Computed values

When La2GaAlO6 (space group #12) is calculated with r2SCAN+U, the ΔH_f is -3.38 eV atom⁻¹.